First-principles data

| compound | space group | functional | off-diagonal fraction κ_OD/κ_L at 600 K from phonon Boltzmann transport at the HSE06 level [%] | phonon ⟨Γ/ω⟩ at 600 K (HSE06, BTE) [%] |
|---|---|---|---|---|
| MgVO3 | Cmcm, no. 63 | Boltzmann equation in the hybrid HSE06 | 8.22 | 3.67 |